When La6Ge2PS3 in C2/m, no. 12 is calculated with r2SCAN+rVV10, the mean Bader basin volume (La) is 23.1 Å³, the mean Bader basin volume (Ge) is 35.1 Å³, the mean Bader basin volume (P) is 32.6 Å³ and the mean Bader basin volume (S) is 30.2 Å³. We ran r2SCAN+rVV10 on Na3TlAt4 in Cmmm and found that its energy above hull is 16 meV/atom, its density is 6.06 g/cm³ and its formation energy with spin-orbit coupling is -0.954 eV/atom. We ran r2SCAN meta-GGA on zinc-blende SnGe (+3% biaxial strain in the (001) plane) and found that its theoretical band gap is 0.00 eV. When SnV2S6 in C2/m, no. 12 (spins alternating (010) planes) is calculated with HSE06+D3(BJ), the largest spin moment on one atom is 1.173 μB. We ran r2SCAN+rVV10 on RbAuS in Cmcm and found that its electron mass (along c) is 0.25 m_e, its electron mass (along b) is 0.74 m_e and its electron mass (along a) is 0.94 m_e. When pyrite-type CdS2 in Pa-3 is calculated with r2SCAN meta-GGA, the vibrational free energy (50 K) is 35 meV/atom, the vibrational free energy (100 K) is 31 meV/atom, the vibrational free energy (200 K) is 11 meV/atom, the vibrational free energy (298 K) is -18 meV/atom, the vibrational free energy (600 K) is -151 meV/atom and the vibrational free energy (1000 K) is -386 meV/atom. When C5H16CrN2O4 in P-1 is calculated with r2SCAN+rVV10, the energy above hull is 122 meV/atom, the cohesive energy is 4.15 eV/atom and the density is 1.68 g/cm³. When Fr2TiF5 in Pmmm, no. 47 is calculated with r2SCAN+U, the mean electron effective mass is 19.00 electron masses.